Simulation summary

formula	space group	functional	result
tetragonal In$_2$Zr$_2$Mg	P4/mbm, No. 127	r2SCAN	imaginary part of the interband dielectric function at 0.5 eV 48; imaginary part of the interband dielectric function at 0.75 eV 43; imaginary part of the interband dielectric function at 1 eV 38; imaginary part of the interband dielectric function at 1.25 eV 31; imaginary part of the interband dielectric function at 1.5 eV 27; imaginary part of the interband dielectric function at 2 eV 15
hexagonal InAg$_4$Sc	P6/mmm, No. 191	r2SCAN	imaginary part of the interband dielectric function at 0.5 eV 96; imaginary part of the interband dielectric function at 0.75 eV 46; imaginary part of the interband dielectric function at 1 eV 31; imaginary part of the interband dielectric function at 1.25 eV 19; imaginary part of the interband dielectric function at 1.5 eV 13; imaginary part of the interband dielectric function at 2 eV 7.6
tetragonal AuPtBaAs$_2$	P4/nmm, No. 129	r2SCAN	imaginary part of the interband dielectric function at 3 eV 9.2; imaginary part of the interband dielectric function at 5 eV 8.3
tetragonal Ga$_2$CoFe	P4/mmm, No. 123	r2SCAN	imaginary part of the interband dielectric function at 3 eV 13; imaginary part of the interband dielectric function at 5 eV 11